Computed values

Crystal & Symmetry & Theory & Result \\
\hline
orthorhombic Hf$_2$CoSn$_3$ & Cmmm & r²SCAN & unit cell volume (12 atoms) 276.2 Å³ \\
monoclinic Sc$_4$PtPd$_2$Zn & C2/m & r²SCAN & unit cell volume 287.7 Å³; number of formula units Z 2 \\